- B2Lu2O7Sr (space group Pnma): DFT-r2SCAN magnetic moment 0.00 μB/formula unit
- AlRhY (space group Pnma): DFT-r2SCAN magnetic moment 0.00 μB per formula unit
- Cl4Pu (space group Cmmm): r2SCAN+rVV10 magnetic moment 4.0 μB/formula unit
- GaHfV (space group I4/mmm): DFT-PBEsol M_tot per f.u. 0.00 Bohr magnetons
- AgIrNi6 (space group P4/mmm): DFT-PBEsol (remark: another spin order may be lower) net moment 2.66 μB/formula unit
- As2B9KP8 (space group C222): DFT-r2SCAN magnetic moment 0.00 μB/formula unit
- Cu3Au-type CrPt3: DFT-r2SCAN total spin moment 2.90 μB/formula unit
- NaSr3CBr3 (space group I4132): DFT-r2SCAN total magnetic moment per formula unit 0.00 μB
- GeTi7 (space group P222): DFT-r2SCAN total spin moment 0.00 μB/formula unit
- CoLiO4P (space group I-4): DFT-PBEsol (remark: another spin order may be lower) M_tot per f.u. 3.00 Bohr magnetons
- FeMnNi6 (space group P4/mmm): DFT-r2SCAN net magnetic moment 10.97 μB per formula unit
- Hf2ZnSb3 (space group P-4m2): DFT-r2SCAN magnetic moment 0.00 μB per formula unit
- U2NiZnSn2 (space group P-6m2): DFT-HSE06 (remark: another spin order may be lower) net magnetic moment 6.39 μB/formula unit
- PdPtGaAl (space group P21): DFT-r2SCAN magnetic moment 0.00 μB per formula unit
- AgBr6CsV (space group C2): r2SCAN+U+rVV10 net moment 0.00 μB/formula unit
- RbSbSiS4 (space group P21): DFT-PBE total spin moment per formula unit 0.00 μB
- Cl13Li4Na3Zn3 (space group P6_3): DFT-PBEsol magnetic moment per formula unit 0.00 μB
- rutile (O2Ti): r2SCAN+rVV10 magnetic moment per formula unit 0.00 μB
- CaGe3Mn3O12Si (space group R-3): DFT-r2SCAN (remark: not the ground state) net magnetic moment 15.0 μB/formula unit
- C4F6O4Ru (space group P-1): r2SCAN+rVV10 net magnetic moment 1.00 μB/formula unit
- P2Se6Zn2 (space group R-3): rev-vdW-DF2 net moment per formula unit 0.00 μB
- BBe8Sb15Si8 (space group C2): DFT-PBEsol M_tot per f.u. 0.00 Bohr magnetons
- Ba2GdInTe5 (space group Cmc2_1): DFT (LDA) (remark: in its own antiferromagnetic order) magnetic moment 0.00 μB/formula unit
- CdCuHf2O6 (space group R3): DFT-PBEsol (remark: doubtful; another spin order may be lower) net moment 1.0 μB/formula unit
- MnS2 (space group P6_3mc): r2SCAN+rVV10 (remark: other calculations of this phase find no net moment) total spin moment per formula unit 3.0 μB
- Co3Rh (space group P-6m2): DFT-PBEsol net moment 5.60 μB/formula unit
- CrDy3O6 (space group R-3): DFT-r2SCAN (remark: 4f moments left out; the magnetic order is undecided) magnetic moment 0.00 μB/formula unit
- pyrochroite H2MnO2 (space group P-3m1): r2SCAN+rVV10 (remark: not the ground state) magnetic moment 5.0 μB per formula unit
- MoP2H (space group R-3m): r2SCAN+rVV10 M_tot per f.u. 0.00 Bohr magnetons
- BaCsSb (space group Pnma): DFT-r2SCAN net moment 0.00 μB/formula unit
- Mo2N5Y (space group P-1): DFT-r2SCAN magnetic moment 0.00 μB per formula unit
- Ag2BeS3SeSn (space group Cm): r2SCAN+rVV10 total spin moment 0.00 μB/formula unit